Simulation summary

When Hf2MnIr (space group P4/mmm) is calculated with r2SCAN meta-GGA, the energy of cohesion is 6.36 eV per atom, the density of states at the Fermi energy is 0.23 per eV per atom, the bare Sommerfeld coefficient is 2.12 mJ/(mol K²), the crystallographic density Dx is 15.31 g cm⁻³ and the formation energy with SOC is -0.603 eV per atom.
When Mn8 Nb3 W1 (space group P3m1) is calculated with r2SCAN meta-GGA, the energy of cohesion is 4.44 eV per atom, the density of states at the Fermi energy is 0.66 per eV per atom, the bare Sommerfeld coefficient is 18.6 mJ/(mol K²), the crystallographic density Dx is 8.69 g cm⁻³ and the formation energy with SOC is -0.012 eV per atom.